First-principles data

## orthorhombic AlF$_6$Na$_3$ (#71)
r2SCAN shifted to the HSE06 gap results
direct absorption edge (α = 1 μm⁻¹): 8.88 eV
calculated offset of the absorption onset above the band gap: 0.56 eV
direct absorption edge (α = 10 μm⁻¹): 9.25 eV
α$_{dir}$(589 nm): 0.00 per μm
η$_{max}$ of an ideal 0.5 μm thick solar cell (direct transitions only): 0.0 %

## monoclinic Cs$_3$InS$_3$ (#12)
r2SCAN+rVV10 shifted to the HSE06 gap results
direct absorption edge (α = 1 μm⁻¹): 3.68 eV
calculated offset of the absorption onset above the band gap: 0.19 eV
direct absorption edge (α = 10 μm⁻¹): 4.21 eV
α$_{dir}$(589 nm): 0.00 per μm
η$_{max}$ of an ideal 0.5 μm thick solar cell (direct transitions only): 0.6 %

## Cs3NdAc2Se6 (C2/m)
r2SCAN+rVV10 shifted to the HSE06 gap results
remark: 4f levels left out
direct absorption edge (α = 1 μm⁻¹): 3.25 eV
calculated offset of the absorption onset above the band gap: 0.26 eV
direct absorption edge (α = 10 μm⁻¹): 3.43 eV
α$_{dir}$(589 nm): 0.00 per μm
η$_{max}$ of an ideal 0.5 μm thick solar cell (direct transitions only): 2.4 %

## orthorhombic CuLiO$_8$Pr$_4$ (#65)
r2SCAN shifted to the HSE06 gap results
remark: 4f levels left out
direct absorption edge (α = 1 μm⁻¹): 3.01 eV
calculated offset of the absorption onset above the band gap: 0.26 eV
direct absorption edge (α = 10 μm⁻¹): 3.96 eV
α$_{dir}$(589 nm): 0.00 per μm
η$_{max}$ of an ideal 0.5 μm thick solar cell (direct transitions only): 3.5 %

## monoclinic O$_{12}$P$_3$RbTh$_2$ (#15)
r2SCAN shifted to the HSE06 gap results
direct absorption edge (α = 1 μm⁻¹): 7.12 eV
calculated offset of the absorption onset above the band gap: 0.15 eV
direct absorption edge (α = 10 μm⁻¹): 7.41 eV
α$_{dir}$(589 nm): 0.00 per μm
η$_{max}$ of an ideal 0.5 μm thick solar cell (direct transitions only): 0.0 %

## LaGaZrO5 (C2/c)
r2SCAN shifted to the HSE06 gap results
direct absorption edge (α = 1 μm⁻¹): 6.01 eV
calculated offset of the absorption onset above the band gap: 0.15 eV
direct absorption edge (α = 10 μm⁻¹): 6.42 eV
α$_{dir}$(589 nm): 0.00 per μm
η$_{max}$ of an ideal 0.5 μm thick solar cell (direct transitions only): 0.0 %

## monoclinic C$_5$H$_{18}$Cl$_3$N$_5$O$_3$RuS (#4)
r2SCAN+rVV10 shifted to the HSE06 gap results
direct absorption edge (α = 1 μm⁻¹): 4.11 eV
calculated offset of the absorption onset above the band gap: 0.70 eV
direct absorption edge (α = 10 μm⁻¹): 4.50 eV
α$_{dir}$(589 nm): 0.00 per μm
η$_{max}$ of an ideal 0.5 μm thick solar cell (direct transitions only): 0.2 %

## KNb3O8 (Cmcm)
r2SCAN shifted to the HSE06 gap results
direct absorption edge (α = 1 μm⁻¹): 4.41 eV
calculated offset of the absorption onset above the band gap: 0.29 eV
direct absorption edge (α = 10 μm⁻¹): 4.78 eV
α$_{dir}$(589 nm): 0.00 per μm
η$_{max}$ of an ideal 0.5 μm thick solar cell (direct transitions only): 0.0 %